First-principles data

Ag₈Au(BC₄N₄)₇(CN)₄ in Cm, monoclinic | r2SCAN | volume of the unit cell 2949 Å³ | number of formula units Z 2
TiNbNi₂Zn₂ in P-3m1, trigonal | PBEsol | unit cell volume (Z = 1) 78.70 Å³
ZnSb2 in I4122 | r2SCAN | volume of the conventional unit cell 334.5 Å³ | number of formula units Z 4
YSc2In3N6 in P3m1 | PET-OMAD-S (machine-learned potential) | conventional cell volume 148.4 Å³ | number of atoms in the cell 12